Simulation summary

Ba7Sr8Pb(O2)16 (P1, triclinic) | r²SCAN | theoretical density: 5.24 g/cm3 | formation energy with respect to competing phases: 58 meV/atom | cohesive energy: 4.52 eV atom⁻¹
alpha-B2O3 (P3_121, trigonal), p-type carriers | r2SCAN+SOC (remark: The holes are so heavy that they may hop rather than move in bands, which the calculation assumes) | Seebeck coefficient (1e+18 cm⁻³ doping, 300 K): 825 μV K⁻¹ | Seebeck coefficient (1e+19 cm⁻³ doping, 300 K): 626 μV K⁻¹ | Seebeck coefficient (1e+20 cm⁻³ doping, 300 K): 428 μV K⁻¹ | Seebeck coefficient (1e+21 cm⁻³ doping, 300 K): 233 μV K⁻¹
La3BiS6 (Cmc2_1, orthorhombic) | r2SCAN+rVV10 | average QTAIM atomic volume of La: 21.3 Å^3 | average QTAIM atomic volume of Bi: 25.8 Å^3 | average QTAIM atomic volume of S: 30.5 Å^3
sulvanite-type Cu3VTe4 | r2SCAN+rVV10 | enthalpy of formation: -0.3 eV atom⁻¹
Cu4Hg2Zn (R-3, rhombohedral) | a learned potential, quasi-harmonic to first order, on a structure that the potential relaxed and DFT didn't | orientationally averaged coefficient of linear thermal expansion α at 300 K from a machine-learned interatomic potential: 22.8 10⁻⁶/K | mean Grüneisen constant at 300 K using a machine-learned force field: 2.63 | thermal pressure coefficient at 300 K from a machine-learning potential: 7.20 MPa/K | MLIP-predicted coefficient of thermal expansion αa at 300 K: 23.0 10⁻⁶/K | linear thermal expansion coefficient along the b axis at 300 K from a machine-learned potential: 23.0 10⁻⁶/K | αc (300 K, MLIP): 22.4 10⁻⁶/K
AlSeF (C2/m) | RPA@r2SCAN | enthalpy of formation: -2.1 eV atom⁻¹
AgGaSn3 (C2/m) | r²SCAN | Im ε_inter at ħω = 3 eV: 13 | Im ε_inter at ħω = 5 eV: 3.6
Pb2P2Se6 (P2_1/c, monoclinic), temperature: 900, bands: hse06, carriers: electrons, doping: 19 | phonons at Γ and the response to a field (r2SCAN+rVV10) | relative permittivity εr (static, AMSET input): 39.9 | effective polar-optical-phonon (POP) energy: 13 meV
MgB2C2 (Pnnm, orthorhombic) | r²SCAN | B0: 147 GPa
Ag6Au5Sn (Immm, orthorhombic) | r²SCAN | color coordinate L*: 92 | CIE a*: -1 | colour coordinate b*: 9 | colour coordinate C* (CIELAB): 9
Ba4Ag2Mn2O2(AsO3)(AsO4)3 (P1, triclinic) | r2SCAN+U | Ag 4d orbital occupancy per atom: 9.8 | normalized first moment of the occupied Ag 4d projected density of states about the VBM: -2.62 eV | Ba 5p orbital occupancy per atom: 5.9 | normalized first moment of the occupied Ba 5p projected density of states about the VBM: -11.67 eV | Mn 3d orbital occupancy per atom: 4.9 | normalized first moment of the occupied Mn 3d projected density of states about the VBM: -3.89 eV
Zn3Ti2O7 (Cmc2_1, orthorhombic), electron carriers | r2SCAN+SOC | Seebeck coefficient (1e+18 cm⁻³ doping, 300 K): -696 μV K⁻¹ | Seebeck coefficient (1e+19 cm⁻³ doping, 300 K): -498 μV K⁻¹ | Seebeck coefficient (1e+20 cm⁻³ doping, 300 K): -306 μV K⁻¹ | Seebeck coefficient (1e+21 cm⁻³ doping, 300 K): -153 μV K⁻¹
WVPd4 (P4/mmm) | PBEsol | lowest Γ-point phonon frequency excluding acoustic modes (imaginary reported as negative): 70.77 cm^-1 | e-ph resistivity at 300 K (I ∥ ab): 10.58 uOhm cm | e-ph resistivity at 300 K (I ∥ c): 21.51 uOhm cm | λe-ph: 0.419 | 300 K electron mean free path: 7.416 nm
InGaSe2 (P-6m2), neutral In-on-Se antisite (site 1 of 4), 48-atom cell | rVV10 (remark: doubtful) | net magnetic moment of the simulation cell (spin only): 0.373 μB | maximum atom-resolved spin moment: 0.038 μB
Hf3O3N2 (Cm, monoclinic), interstitial hydrogen atom | r2SCAN with HSE06 band edges (remark: further charges may be stable) | (+1/-1) defect level above the top of the valence band: 2.72 eV | (+1/-1) defect level below the bottom of the conduction band: 1.83 eV
ScMgPt2 (Fm-3m, cubic) | r²SCAN | real part of the dielectric constant at a wavelength of 633 nm: -11 | absorptive part ε2 of the complex permittivity for 633 nm light: 4.7